With PBEsol, harmonic, we obtain for C₆La (P6₃/mmc) a ratio of upper to lower edge frequency of the lowest phonon band gap (PBEsol, 1 if no gap) of 1, a PBEsol zero-point energy of 140.1 meV atom⁻¹ and a harmonic lattice entropy at 298 K from PBEsol phonons of 81.2 J/(mol K).

With PBEsol, harmonic, we obtain for CuLi₅NiSi₂ (P3m1) a ratio of upper to lower edge frequency of the lowest phonon band gap (PBEsol, 1 if no gap) of 1.04, a PBEsol zero-point energy of 53.5 meV atom⁻¹ and a harmonic lattice entropy at 298 K from PBEsol phonons of 199.8 J/(mol K).

Calculations on 211 MAX phase CLu₂Sn (element: Sn) with PBEsol, harmonic yield a ratio of upper to lower edge frequency of the lowest phonon band gap (PBEsol, 1 if no gap) of 1.99, a PBEsol zero-point energy of 35.4 meV atom⁻¹, a harmonic lattice entropy at 298 K from PBEsol phonons of 144.8 J/(mol K), a PBEsol tin phonon band center of 77 cm-1, a tin mean force constant ⟨F⟩ calculated with PBEsol of 54 N/m and a PBEsol rms displacement of Sn along one axis at 0 K of 0.0492 Å.

With PBEsol, harmonic, we obtain for tolovkite (IrSSb) a ratio of upper to lower edge frequency of the lowest phonon band gap (PBEsol, 1 if no gap) of 1.19, a PBEsol zero-point energy of 39.8 meV atom⁻¹ and a harmonic lattice entropy at 298 K from PBEsol phonons of 84.3 J/(mol K).

Calculations on BePRb (C2/m) with PBEsol, harmonic yield a ratio of upper to lower edge frequency of the lowest phonon band gap (PBEsol, 1 if no gap) of 1.32, a PBEsol zero-point energy of 48.3 meV atom⁻¹ and a harmonic lattice entropy at 298 K from PBEsol phonons of 93.9 J/(mol K).

Calculations on ThGeO4 (I41/amd) (element: Th) with PBEsol, harmonic yield a ratio of upper to lower edge frequency of the lowest phonon band gap (PBEsol, 1 if no gap) of 1.29, a PBEsol zero-point energy of 64.6 meV atom⁻¹, a harmonic lattice entropy at 298 K from PBEsol phonons of 127.8 J/(mol K), a PBEsol harmonic phonon heat capacity CV at 298 K of 115.8 J/(mol K), a PBEsol thorium phonon band center of 130 cm-1 and a PBEsol rms displacement of Th along one axis at 298 K of 0.063 Å.

With PBEsol, harmonic, we obtain for beta1-NiZn a ratio of upper to lower edge frequency of the lowest phonon band gap (PBEsol, 1 if no gap) of 1, a PBEsol zero-point energy of 34.2 meV atom⁻¹ and a harmonic lattice entropy at 298 K from PBEsol phonons of 60.4 J/(mol K).

Calculations on La5Sb3 (P63/mcm) with PBEsol, harmonic yield a ratio of upper to lower edge frequency of the lowest phonon band gap (PBEsol, 1 if no gap) of 1.05, a PBEsol zero-point energy of 18.0 meV atom⁻¹, a harmonic lattice entropy at 298 K from PBEsol phonons of 364.0 J/(mol K) and a PBEsol harmonic phonon heat capacity CV at 298 K of 196.0 J/(mol K).

With PBEsol, harmonic, we obtain for skutterudite LaOs₄Sb₁₂ (element: La) a ratio of upper to lower edge frequency of the lowest phonon band gap (PBEsol, 1 if no gap) of 1, a PBEsol zero-point energy of 25.2 meV atom⁻¹, a harmonic lattice entropy at 298 K from PBEsol phonons of 651 J/(mol K), a PBEsol harmonic phonon heat capacity CV at 298 K of 408 J/(mol K), a PBEsol lanthanum phonon band center of 56 cm-1 and a PBEsol rms displacement of La along one axis at 298 K of 0.155 Å.

With PBEsol, harmonic, we obtain for Au₂Sc (I4/mmm) (element: Au) a ratio of upper to lower edge frequency of the lowest phonon band gap (PBEsol, 1 if no gap) of 1.46, a PBEsol zero-point energy of 24.5 meV atom⁻¹, a harmonic lattice entropy at 298 K from PBEsol phonons of 121.5 J/(mol K), a PBEsol gold phonon band center of 88 cm-1, a gold mean force constant ⟨F⟩ calculated with PBEsol of 101 N/m and a PBEsol rms displacement of Au along one axis at 0 K of 0.0333 Å.

With PBEsol, harmonic, we obtain for Ti2MoAl (Fm-3m) a ratio of upper to lower edge frequency of the lowest phonon band gap (PBEsol, 1 if no gap) of 1.14, a PBEsol zero-point energy of 41.2 meV atom⁻¹, a harmonic lattice entropy at 298 K from PBEsol phonons of 105.2 J/(mol K) and a PBEsol harmonic phonon heat capacity CV at 298 K of 90.0 J/(mol K).

With PBEsol, harmonic, we obtain for CuKLa₂S₃Te (Cmcm) (element: Cu) a ratio of upper to lower edge frequency of the lowest phonon band gap (PBEsol, 1 if no gap) of 1.08, a PBEsol zero-point energy of 26.6 meV atom⁻¹, a harmonic lattice entropy at 298 K from PBEsol phonons of 312.8 J/(mol K), a PBEsol copper phonon band center of 102 cm-1, a copper mean force constant ⟨F⟩ calculated with PBEsol of 49 N/m and a PBEsol rms displacement of Cu along one axis at 0 K of 0.0569 Å.

Calculations on CuPdScY (P4/nmm) with PBEsol, harmonic yield a ratio of upper to lower edge frequency of the lowest phonon band gap (PBEsol, 1 if no gap) of 1, a PBEsol zero-point energy of 22.9 meV atom⁻¹ and a harmonic lattice entropy at 298 K from PBEsol phonons of 164.0 J/(mol K).

With PBEsol, harmonic, we obtain for BaRh2Zn (R-3m) a ratio of upper to lower edge frequency of the lowest phonon band gap (PBEsol, 1 if no gap) of 1.04, a PBEsol zero-point energy of 22.6 meV atom⁻¹, a harmonic lattice entropy at 298 K from PBEsol phonons of 164.0 J/(mol K) and a PBEsol harmonic phonon heat capacity CV at 298 K of 96.4 J/(mol K).

Calculations on Er3OsSi2 (P63/mcm) with PBEsol, harmonic yield a ratio of upper to lower edge frequency of the lowest phonon band gap (PBEsol, 1 if no gap) of 1, a PBEsol zero-point energy of 29.7 meV atom⁻¹, a harmonic lattice entropy at 298 K from PBEsol phonons of 214.8 J/(mol K) and a PBEsol harmonic phonon heat capacity CV at 298 K of 141.0 J/(mol K).

Calculations on FeH₆Ti (F-43m) with PBEsol, harmonic yield a ratio of upper to lower edge frequency of the lowest phonon band gap (PBEsol, 1 if no gap) of 1.24, a PBEsol zero-point energy of 164.1 meV atom⁻¹, a harmonic lattice entropy at 298 K from PBEsol phonons of 72.0 J/(mol K) and a PBEsol harmonic phonon heat capacity CV at 298 K of 87.2 J/(mol K).

With PBEsol, harmonic, we obtain for LaPtSb (P6₃mc) (element: Sb) a ratio of upper to lower edge frequency of the lowest phonon band gap (PBEsol, 1 if no gap) of 1.18, a PBEsol zero-point energy of 19.5 meV atom⁻¹, a harmonic lattice entropy at 298 K from PBEsol phonons of 136.2 J/(mol K), a PBEsol antimony phonon band center of 135 cm-1, an antimony mean force constant ⟨F⟩ calculated with PBEsol of 154 N/m and a PBEsol rms displacement of Sb along one axis at 0 K of 0.0374 Å.

Calculations on Ag2Te3Se (P-3m1) with PBEsol, harmonic yield a ratio of upper to lower edge frequency of the lowest phonon band gap (PBEsol, 1 if no gap) of 1, a PBEsol zero-point energy of 16.6 meV atom⁻¹ and a harmonic lattice entropy at 298 K from PBEsol phonons of 291.6 J/(mol K).

Calculations on trigonal F₆Li₂Zr with PBEsol, harmonic yield a ratio of upper to lower edge frequency of the lowest phonon band gap (PBEsol, 1 if no gap) of 1, a PBEsol zero-point energy of 53.2 meV atom⁻¹ and a harmonic lattice entropy at 298 K from PBEsol phonons of 203.4 J/(mol K).

Calculations on Co₂CrO₆ (C2/m) with PBEsol, harmonic yield a ratio of upper to lower edge frequency of the lowest phonon band gap (PBEsol, 1 if no gap) of 1, a PBEsol zero-point energy of 80.4 meV atom⁻¹, a harmonic lattice entropy at 298 K from PBEsol phonons of 120.6 J/(mol K) and a PBEsol harmonic phonon heat capacity CV at 298 K of 155.7 J/(mol K).

Calculations on CuZr₂ (I4/mcm) with PBEsol, harmonic yield a ratio of upper to lower edge frequency of the lowest phonon band gap (PBEsol, 1 if no gap) of 1, a PBEsol zero-point energy of 25.7 meV atom⁻¹ and a harmonic lattice entropy at 298 K from PBEsol phonons of 112.8 J/(mol K).

With PBEsol, harmonic, we obtain for AlO₆Pb₂Ta (Fm-3m) a ratio of upper to lower edge frequency of the lowest phonon band gap (PBEsol, 1 if no gap) of 1.03, a PBEsol zero-point energy of 56.8 meV atom⁻¹ and a harmonic lattice entropy at 298 K from PBEsol phonons of 267 J/(mol K).

With PBEsol, harmonic, we obtain for Li₂PtSb (F-43m) (element: Sb) a ratio of upper to lower edge frequency of the lowest phonon band gap (PBEsol, 1 if no gap) of 1.25, a PBEsol zero-point energy of 39.6 meV atom⁻¹, a harmonic lattice entropy at 298 K from PBEsol phonons of 127.2 J/(mol K), a PBEsol harmonic phonon heat capacity CV at 298 K of 89.2 J/(mol K), a PBEsol antimony phonon band center of 129 cm-1 and a PBEsol rms displacement of Sb along one axis at 298 K of 0.099 Å.

Calculations on B₂Ba₂CdO₆ (R-3m) with PBEsol, harmonic yield a ratio of upper to lower edge frequency of the lowest phonon band gap (PBEsol, 1 if no gap) of 1.55, a PBEsol zero-point energy of 77.9 meV atom⁻¹, a harmonic lattice entropy at 298 K from PBEsol phonons of 253 J/(mol K) and a PBEsol harmonic phonon heat capacity CV at 298 K of 197 J/(mol K).

With PBEsol, harmonic, we obtain for Li2NiH4 (I4/mmm) a ratio of upper to lower edge frequency of the lowest phonon band gap (PBEsol, 1 if no gap) of 1.04, a PBEsol zero-point energy of 123.3 meV atom⁻¹, a harmonic lattice entropy at 298 K from PBEsol phonons of 86.1 J/(mol K) and a PBEsol harmonic phonon heat capacity CV at 298 K of 98.7 J/(mol K).

With PBEsol, harmonic, we obtain for BIr₃Sc (Pm-3m) (element: Ir) a ratio of upper to lower edge frequency of the lowest phonon band gap (PBEsol, 1 if no gap) of 2.58, a PBEsol zero-point energy of 47.3 meV atom⁻¹, a harmonic lattice entropy at 298 K from PBEsol phonons of 153.5 J/(mol K), a PBEsol iridium phonon band center of 122 cm-1, an iridium mean force constant ⟨F⟩ calculated with PBEsol of 227 N/m and a PBEsol rms displacement of Ir along one axis at 0 K of 0.0291 Å.

With PBEsol, harmonic, we obtain for CoLiNbSe₄ (R3m) a ratio of upper to lower edge frequency of the lowest phonon band gap (PBEsol, 1 if no gap) of 1.07, a PBEsol zero-point energy of 34.4 meV atom⁻¹ and a harmonic lattice entropy at 298 K from PBEsol phonons of 217.7 J/(mol K).

Calculations on Ir₂LiSb (Fm-3m) (element: Sb) with PBEsol, harmonic yield a ratio of upper to lower edge frequency of the lowest phonon band gap (PBEsol, 1 if no gap) of 1.38, a PBEsol zero-point energy of 38.2 meV atom⁻¹, a harmonic lattice entropy at 298 K from PBEsol phonons of 126.0 J/(mol K), a PBEsol harmonic phonon heat capacity CV at 298 K of 90.0 J/(mol K), a PBEsol antimony phonon band center of 176 cm-1 and a PBEsol rms displacement of Sb along one axis at 298 K of 0.063 Å.